r2SCAN meta-GGA gives melt-quenched amorphous FeSiB (atomic ratio Fe:Si:B = 79:9:12) (remark: a learned potential made the glass) a harmonic vibrational heat capacity per unit mass at 500 K of 0.494 J/g·K and a harmonic vibrational heat capacity per unit mass at 600 K of 0.502 J/g·K.
HSE06 hybrid DFT gives BaZn3V2O8(OH)2 (No. 166) a calculated band gap of 4.66 eV.
r2SCAN+rVV10 with HSE06 band edges gives F-43m YNiSb(110) on Fddd RuAl2(111) an E_v(YNiSb) - E_v(RuAl2) of -0.65 eV and an E_c(YNiSb) - E_c(RuAl2) of -0.85 eV.
r2SCAN meta-GGA gives YScCmSbO7 (No. 74) a largest on-site spin moment (sphere-integrated) of 6.40 Bohr magnetons, an average spin splitting within 1 eV below the valence band maximum of 0.026 eV, a splitting between spin-up and spin-down bands averaged over the bottom 1 eV of empty states of 0.032 eV and a stabilization energy of the best altermagnetic state over the best competing magnetic state of -0.1 meV per magnetic atom.
r2SCAN meta-GGA predicts that LaMnCuGe2 (I-4m2) has a magnetic moment per atom of 0.80 μB/atom.
r2SCAN+rVV10 shifted to the HSE06 gap gives C16H14CuO6 (P21/c) an index of refraction along b at a wavelength of 589 nm of 1.67, an index of refraction at 589 nm for light polarized 26° from the c-axis of 1.69 and a principal refractive index at 589 nm (37° from a) of 1.84.
r2SCAN meta-GGA gives a (11-20)-oriented surface of ScIn3GaN5 (No. 160) (t_film = 6.9 Å) a CBM depth below vacuum of 3.88 eV.
HSE06 hybrid DFT predicts that electrons trapped by the film itself in glassy HfSiO4 (remark: this method failed its lab check; a learned potential made the glass) has a std. dev. of the 0/-1 charge transition level (above VBM, over sites) of 0.13 eV, a std. dev. of the -1/-2 charge transition level (above VBM, over sites) of 0.56 eV and a std. dev. of the 0/-2 charge transition level (above VBM, over sites) of 0.24 eV.
HSE12s predicts that Al2Cu (Pmmm) (remark: doubtful: it relaxed to a cell whose proportions differ from the given one's by over 8%) has a calculated band gap of 0.00 eV. In experiments on Al2Cu (Al2Cu type, I4/mcm), the band gap is 0 eV (a metal, no gap).
r2SCAN meta-GGA predicts that ScMgAg4 (No. 65) has a Fermi-level density of states of 0.52 per eV per atom.
r2SCAN+D3(BJ) gives SrCuZn3 (No. 63) an E_form of -0.16 eV atom⁻¹.
r2SCAN meta-GGA predicts that Y2GeS5 (P21/c) has a volume per atom of 21.5 Å3/atom.
r2SCAN+SOC gives InGa2N3 (Cc) (remark: The undoped crystal's own electrons and holes change the coefficient by 10 μV/K or more up to 10¹⁸ per cm³ at 900 K, and the second set's often at heavier doping and lower temperature too. Those values hang on the gap, and on giving electrons and holes the same relaxation time. r2SCAN usually makes a gap too narrow. HSE06 gives these bands a gap of 1.92 eV) a Seebeck coefficient α at 900 K without doping of -455 μV/K.
r2SCAN meta-GGA predicts that MgNi3Sn2 (P6/mmm) has a nearest-neighbour Ni–Sn distance of 2.54 angstrom and a nearest-neighbour Mg–Sn distance of 3.10 angstrom.
r2SCAN+rVV10 gives C20H13ClO2S (No. 2) a calculated min. direct gap of 2.76 eV.
HSE06 hybrid DFT predicts that thulium replacing calcium in calcium metagermanate perovskite (No. 62) (remark: 4f levels left out) has a (+/0) CTL above the VBM of 3.86 eV and a (+/0) CTL below the CBM of 0.02 eV.